Calculated properties

We ran HSE06 + SOC on mobile electrons in NaCu2NbS4 (Ama2, No. 40) and found that its peak τ-scaled power factor σS²/τ at 300 K under the constraint abs(S) ≥ 100 μV K⁻¹ is 9.0 ×10¹⁰ W/(m K² s).
When the (121) surface of MnPd4 (I4/m) is calculated with r2SCAN (remark: on (121), S next to Mn and Pd, H to Pd), the r²SCAN co-adsorption energy of adjacent H2S fragments is -1.58 eV.
We ran r2SCAN+rVV10 on Mg2Ga2S5 (P-3m1, No. 164) (remark: doubtful: it includes the strain energy of another functional's geometry) and found that its formation energy is -1.27 eV per atom.
We ran r2SCAN on W2Al5 (P4/mbm) and found that its formation energy is -0.09 eV per atom.
We ran r2SCAN on Li2HoSbS4 (P2/m) and found that its electron DOS mass m_de is 1.3 m₀, its effective density of states in the conduction band at 300 K is 3.7e+19 cm⁻³, its E_CB2 − E_CB1 is 0.16 eV, its hole effective mass m_h* is 0.38 m₀, its density of states effective mass of holes is 0.49 m₀ and its 300 K effective density of valence-band states N_V is 8.6e+18 cm⁻³.
When La2CuMnO6 (C2/m, No. 12) is calculated with r2SCAN+U, the hull distance is 0.0 meV per atom and the ρ is 6.93 g/cm3.
We ran r2SCAN on Pr2SnS5 (Pbam, No. 55) and found that its formation energy is -1.69 eV per atom.
We ran LDA on SnSe2 (P63/mmc) and found that its mean density of states in a window of roughly ±0.2 eV centred on E_F is 0.432 states/eV per atom.
We ran r2SCAN on amorphous In59Ga22Al19 oxide (remark: a learned potential made the glass) and found that its low-frequency dielectric constant is 12.931.
When hole transport in NaDySe2 (R-3m, No. 166) is calculated with HSE06, the maximum power factor per unit relaxation time (PF/τ) at 300 K is 15 ×10¹⁰ W/(m K² s), the maximum power factor per unit relaxation time (PF/τ) at 600 K is 38 ×10¹⁰ W/(m K² s) and the maximum power factor per unit relaxation time (PF/τ) at 900 K is 61 ×10¹⁰ W/(m K² s).
When ScTi2PdN (I4/mcm) is calculated with LDA, the mean density of states in a window of roughly ±0.2 eV centred on E_F is 0.573 states/eV per atom.
We ran r2SCAN on ErNiGe2 (Immm, No. 71) and found that its Er 5d contribution to N(E_F) in states per eV per Er atom is 0.45, its Ni 3d contribution to N(E_F) in states per eV per Ni atom is 0.36, its Ge 4s contribution to N(E_F) in states per eV per Ge atom is 0.034 and its Ge 4p contribution to N(E_F) in states per eV per Ge atom is 0.22.